[DFT-PBE] Fe2PrTmSi4 (Immm): unit cell volume = 542.4 Å³, number of formula units Z = 4, volume per atom = 16.95 Å³
[MS-PBEl] CdHg3S2Te2 (R3m): unit cell volume (hexagonal axes) = 741.0 Å³, number of atoms in the cell = 24
[PET-OMAD-S (machine-learned potential)] Y3ScO (Pm-3m): unit cell volume (Z = 1) = 111.2 Å³
[r2SCAN+rVV10] NbMn2CaO6 (P1): unit cell volume (Z = 1) = 117.1 Å³
[DFT-r2SCAN] Ti5Ge2Sb2 (Cmce): unit cell volume = 648.4 Å³, number of formula units Z = 4, volume per atom = 18.01 Å³
[DFT-r2SCAN] RbLuO2 (R-3m): unit cell volume (hexagonal axes, 12 atoms) = 194.9 Å³
[DFT-r2SCAN] AgY3GeS7 (P63): unit cell volume = 502.1 Å³, number of atoms in the cell = 24, volume per atom = 20.92 Å³
[DFT-r2SCAN] BiSb3 (R-3m): unit cell volume (hexagonal axes) = 801.1 Å³, number of formula units Z = 6
[MACE-MPA-0 (machine-learned potential)] Mn3Zr2Ge4 (Fmmm): unit cell volume = 573.9 Å³, number of formula units Z = 4
[DFT-r2SCAN] NiCaGe (P4/nmm): unit cell volume (6 atoms) = 114.2 Å³
[DFT-PBEsol] Ga4InAs4Sb (R3m): unit cell volume (hexagonal axes) = 749.8 Å³, number of formula units Z = 3
[DFT-HSE06] PdPtGe (P63mc): unit cell volume = 94.80 Å³, number of atoms in the cell = 6
[DFT-PBEsol] NiPt2CoFe2 (P4mm): unit cell volume = 74.91 Å³, number of formula units Z = 1, volume per atom = 12.49 Å³
[DFT-r2SCAN] Ba3NaO (P63/mmc): unit cell volume (10 atoms) = 418.3 Å³
[r2SCAN+rVV10] Lu2OsCF2 (Immm): unit cell volume (Z = 2) = 167.9 Å³, volume per atom = 13.99 Å³
[HISS] PtCu (P4/mmm): unit cell volume (Z = 1) = 27.13 Å³